{"formula": "CaCo3SnGe", "sg": "P-6m2, no. 187", "case": "in the CaRh3SnGe lattice", "xc": "PET-OMat-S (machine-learned potential)", "lowest optical phonon at the zone centre (negative if imaginary) [cm⁻¹]": 21.59}
{"formula": "CaMgAsI", "sg": "R-3m", "xc": "r²SCAN+D3(BJ)", "lowest optical phonon at the zone centre (negative if imaginary) [cm⁻¹]": 41.10}
{"formula": "NbTaWMo", "sg": "Pmmm, no. 47", "xc": "HSEsol", "lowest optical phonon at the zone centre (negative if imaginary) [cm⁻¹]": 159.2}
{"formula": "Ba2IrNiO6", "sg": "Fm-3m, no. 225", "case": "(001) biaxial strain, ε = +1%", "xc": "DFT-r2SCAN", "lowest optical phonon at the zone centre (negative if imaginary) [cm⁻¹]": 120.5}
{"formula": "Mn3N", "sg": "P6322, no. 182", "xc": "MACE-MPA-0 (machine-learned potential)", "remark": "not the ground state", "lowest optical phonon at the zone centre (negative if imaginary) [cm⁻¹]": 122.0}
{"formula": "WP4", "sg": "C2/m", "xc": "PET-OMat-S (machine-learned potential)", "lowest optical phonon at the zone centre (negative if imaginary) [cm⁻¹]": 186.7}
{"formula": "cadmium cyanamide", "sg": "I-42d, no. 122", "xc": "DFT-PBEsol", "lowest optical phonon at the zone centre (negative if imaginary) [cm⁻¹]": 29.18}
{"formula": "Sc2InAlN4", "sg": "C2/m, no. 12", "xc": "DFT-PBEsol", "lowest optical phonon at the zone centre (negative if imaginary) [cm⁻¹]": 149.8, "mean electronic relative permittivity": 8.442, "mean lattice thermal conductivity at 300 K [W/(m K)]": 8.367, "mean lattice thermal conductivity at 300 K with a single isotope of each element [W/(m K)]": 8.371, "long-wavelength refractive index (mean over directions)": 2.905}
{"formula": "NbTiZnIn", "sg": "P4mm, no. 99", "xc": "HISS", "lowest optical phonon at the zone centre (negative if imaginary) [cm⁻¹]": 108.0}
{"formula": "ordered Sn0.5Ge0.5O2", "sg": "Cmmm, no. 65", "xc": "HSEsol", "lowest optical phonon at the zone centre (negative if imaginary) [cm⁻¹]": 137.1}
{"formula": "AuBiAs", "sg": "P213, no. 198", "xc": "DFT-PBEsol", "lowest optical phonon at the zone centre (negative if imaginary) [cm⁻¹]": 35.99}
{"formula": "WMoIrAl", "sg": "Pmmm", "xc": "DFT-PBEsol", "lowest optical phonon at the zone centre (negative if imaginary) [cm⁻¹]": 66.86}
{"formula": "NiCuTe", "sg": "F-43m, no. 216", "xc": "HISS+SOC", "lowest optical phonon at the zone centre (negative if imaginary) [cm⁻¹]": 121.4}
{"formula": "O1-nickel dioxide", "xc": "rev-vdW-DF2", "lowest optical phonon at the zone centre (negative if imaginary) [cm⁻¹]": 488.3, "mean lattice thermal conductivity at 300 K [W/(m K)]": 200.8, "lattice thermal conductivity across the c axis at 300 K [W/(m K)]": 299.6, "lattice thermal conductivity along the c axis at 300 K [W/(m K)]": 3.309, "mean lattice thermal conductivity at 300 K with a single isotope of each element [W/(m K)]": 237.0}
{"formula": "Rb2KTlCl4", "sg": "P2/m", "xc": "N12", "lowest optical phonon at the zone centre (negative if imaginary) [cm⁻¹]": -97.94, "mean electronic relative permittivity": 2.594, "long-wavelength refractive index (mean over directions)": 1.610}
{"formula": "Cu2TlGaS4", "sg": "I-4, no. 82", "xc": "MACE-MPA-0 (machine-learned potential)", "lowest optical phonon at the zone centre (negative if imaginary) [cm⁻¹]": 67.48}
{"formula": "TaNbWSi6", "sg": "P2", "xc": "DFT-PBEsol", "lowest optical phonon at the zone centre (negative if imaginary) [cm⁻¹]": 131.0, "electron-phonon coupling constant λ": 0.295, "electrons' mean free path at 300 K [nm]": 7.927}
{"formula": "K2NiF4-type Ca2SiO4", "sg": "I4/mmm", "xc": "rev-vdW-DF2", "lowest optical phonon at the zone centre (negative if imaginary) [cm⁻¹]": 197.7}
{"formula": "silver indium selenide", "sg": "R-3m, no. 166", "xc": "DFT-PBEsol", "lowest optical phonon at the zone centre (negative if imaginary) [cm⁻¹]": 49.84}
{"formula": "Ti2Cu3Ga", "sg": "R-3m", "xc": "PET-OMat-S (machine-learned potential)", "lowest optical phonon at the zone centre (negative if imaginary) [cm⁻¹]": 89.80}
{"formula": "ordered BaS0.25Se0.75", "sg": "Cmmm, no. 65", "case": "(100) biaxial strain, ε = +1.2%", "xc": "DFT-PBEsol", "lowest optical phonon at the zone centre (negative if imaginary) [cm⁻¹]": 53.98, "mean electronic relative permittivity": 5.331, "long-wavelength refractive index (mean over directions)": 2.309}
{"formula": "VPt3", "sg": "Pm-3m, no. 221", "case": "+2% strain along the [111] axis, no transverse cell relaxation", "xc": "DFT-r2SCAN", "lowest optical phonon at the zone centre (negative if imaginary) [cm⁻¹]": 104.9}
{"formula": "W2NiPt", "sg": "Pmmm, no. 47", "xc": "MACE-MPA-0 (machine-learned potential)", "lowest optical phonon at the zone centre (negative if imaginary) [cm⁻¹]": 66.92}
{"formula": "Li2CaMgBr4Cl2", "sg": "P1", "case": "+1% uniaxial strain along [010]", "xc": "DFT-r2SCAN", "lowest optical phonon at the zone centre (negative if imaginary) [cm⁻¹]": 59.54, "mean electronic relative permittivity": 3.034, "long-wavelength refractive index (mean over directions)": 1.742}
{"formula": "ordered Ge2.5Sn0.5N4", "sg": "R-3m, no. 166", "xc": "DFT-r2SCAN", "lowest optical phonon at the zone centre (negative if imaginary) [cm⁻¹]": 127.2, "mean lattice thermal conductivity at 300 K [W/(m K)]": 32.58, "lattice thermal conductivity across the c axis at 300 K [W/(m K)]": 32.05, "mean lattice thermal conductivity at 300 K with a single isotope of each element [W/(m K)]": 34.30}
{"formula": "Pb4CdS3Se2", "sg": "I4mm, no. 107", "case": "(110) biaxial strain, ε = +1.5%", "xc": "DFT-HSE06", "lowest optical phonon at the zone centre (negative if imaginary) [cm⁻¹]": -63.46}
{"formula": "TaMo5", "sg": "P-3m1", "xc": "PET-OMat-S (machine-learned potential)", "lowest optical phonon at the zone centre (negative if imaginary) [cm⁻¹]": 159.7}
{"formula": "Na3TaSe4", "sg": "I-42m", "xc": "MACE-MPA-0 (machine-learned potential)", "lowest optical phonon at the zone centre (negative if imaginary) [cm⁻¹]": 30.09}
{"formula": "TaGe2", "sg": "P6222", "case": "+2.25% shear strain between [0001] and [1-100]", "xc": "DFT-HSE06", "lowest optical phonon at the zone centre (negative if imaginary) [cm⁻¹]": 69.15}
{"formula": "Sr3Ga2O6", "sg": "I4/mmm", "xc": "DFT-r2SCAN", "lowest optical phonon at the zone centre (negative if imaginary) [cm⁻¹]": 85.74, "mean lattice thermal conductivity at 300 K [W/(m K)]": 5.619, "lattice thermal conductivity across the c axis at 300 K [W/(m K)]": 6.095, "lattice thermal conductivity along the c axis at 300 K [W/(m K)]": 4.667, "mean lattice thermal conductivity at 300 K with a single isotope of each element [W/(m K)]": 5.631}
{"formula": "antimony trioxide", "sg": "P21/c, no. 14", "case": "(010) biaxial strain, ε = -3.6%", "xc": "HSE06+D3(BJ)", "remark": "doubtful: it relaxed to a cell whose proportions differ from the given one's by over 8%", "lowest optical phonon at the zone centre (negative if imaginary) [cm⁻¹]": 17.96}
{"formula": "ordered Cd0.5Zn0.5S", "sg": "Pmc21, no. 26", "xc": "DFT-r2SCAN", "lowest optical phonon at the zone centre (negative if imaginary) [cm⁻¹]": 45.95, "mean lattice thermal conductivity at 300 K [W/(m K)]": 11.51, "mean lattice thermal conductivity at 300 K with a single isotope of each element [W/(m K)]": 12.16}